Computed values

Task: estimate the r2SCAN+rVV10 with HSE06 band edges result for Ta vacancy in Tl3Cu3Ta2S8 (C2) (remark: further charges may be stable).
Answer: zero-phonon line for hole capture in charge state -3 1.42 eV, reorganisation energy λ for hole capture by a centre of charge -3 0.31 eV, average phonon energy ⟨ħω⟩ for hole trapping at a defect of charge -3 21 meV, lower limit on the Huang–Rhys factor for hole capture by a center of charge -3 14.5, classical barrier ΔEb for non-radiative hole capture in the -3 charge state 1.01 eV and vertical emission energy for radiative hole capture by the -3 state 1.11 eV

Task: estimate the r2SCAN with HSE06 band edges result for interstitial Cu in CuBS2 (I-42d).
Answer: zero-phonon line for hole capture in charge state -1 2.03 eV, reorganisation energy λ for hole capture by a centre of charge -1 0.31 eV, average phonon energy ⟨ħω⟩ for hole trapping at a defect of charge -1 43 meV, classical barrier ΔEb for non-radiative hole capture in the -1 charge state 2.42 eV, vertical emission energy for radiative hole capture by the -1 state 1.72 eV and emission bandwidth at room temperature for hole capture by a center of charge -1 0.33 eV

Task: estimate the r2SCAN with HSE06 band edges result for Vac_{Ru} in RuPSe (P2_1/c, No. 14) (remark: further charges may be stable).
Answer: ZPL energy for electron capture by the +1 charge state 0.41 eV, structural relaxation energy after a defect of charge +1 captures an electron 0.11 eV, avg. phonon energy (e⁻ capture at q = +1) 29 meV, Huang–Rhys factor S (lower bound, electron capture, q = +1) 3.7, classical activation energy for non-radiative electron capture by a centre of charge +1 0.22 eV and free-to-bound emission peak (radiative electron capture, initial q = +1) 0.31 eV

Task: estimate the r2SCAN+rVV10 with HSE06 band edges result for Cd vacancy in MgCdSe2 (P-4m2).
Answer: ZPL energy for electron capture by the -1 charge state 0.97 eV, structural relaxation energy after a defect of charge -1 captures an electron 0.52 eV, avg. phonon energy (e⁻ capture at q = -1) 23 meV, Huang–Rhys factor S (lower bound, electron capture, q = -1) 22.4, classical activation energy for non-radiative electron capture by a centre of charge -1 0.10 eV and free-to-bound emission peak (radiative electron capture, initial q = -1) 0.45 eV